First-principles data

HfZr$_2$Pt$_4$Bi$_4$ (Ama2, #40)
functional: DFT (PBEsol)
conventional cell volume: 1060 Å³
number of formula units Z: 4

Sr2OsGaO6 (Fm-3m)
functional: DFT (PBEsol)
remark: not the ground state
conventional cell volume (40 atoms): 475.6 Å³

TiNbMo$_4$ (P$\bar{3}$m1, #164)
functional: r2SCAN meta-GGA
cell volume V (Z = 1): 95.72 Å³

SnZrWS$_6$ (P3m1, #156)
functional: rev-vdW-DF2
unit cell volume: 188.1 Å³
number of atoms in the cell: 9

Na$_2$Nb$_3$O$_6$ (P6$_3$/mcm, #193)
functional: r2SCAN meta-GGA
volume of the conventional unit cell: 263.3 Å³
number of atoms in the cell: 22
volume per atom: 11.97 Å³

ordered Hf$_{0.5}$Zr$_{0.5}$O$_2$ (C2/m, #12)
functional: DFT (PBEsol)
unit cell volume: 337.4 Å³
number of atoms in the cell: 24

Al$_2$PSb (R3m, #160)
functional: DFT (PBE)
unit cell volume (hexagonal axes): 303.3 Å³
number of formula units Z: 3

In$_4$AlNSb$_4$ (R3m, #160)
functional: PET-OMat-S (machine-learned potential)
conventional cell volume (hexagonal axes, Z = 3): 930.8 Å³
volume per atom: 31.03 Å³

RhBi2 (C2/m)
functional: r2SCAN+rVV10
cell volume V (Z = 4): 301.1 Å³

Sc$_2$Au$_2$Sn (P4/mbm, #127)
functional: r2SCAN meta-GGA
conventional cell volume: 203.5 Å³
number of atoms in the cell: 10

Na$_2$O (I4/mmm, #139)
functional: r2SCAN meta-GGA
unit-cell volume (30 atoms): 415.2 Å³

BeIn2S4 (I-4)
functional: HSE06 hybrid DFT
cell volume (14 atoms): 312.6 Å³

BaCu$_2$O$_4$ (Fmmm, #69)
functional: r2SCAN+U
unit cell volume: 897.1 Å³
number of formula units Z: 8
volume per atom: 16.02 Å³

LaAg$_2$GaS$_4$ (I222, #23)
functional: r2SCAN meta-GGA
unit cell volume (Z = 2): 346.4 Å³

Si7Ge3Sn4 (R3m)
functional: MACE-MPA-0 (machine-learned potential)
volume of the conventional unit cell (hexagonal axes, 42 atoms): 1045 Å³

SrZnF$_4$ (Cmc2$_1$, #36)
functional: r2SCAN meta-GGA
cell volume V (Z = 4): 328.1 Å³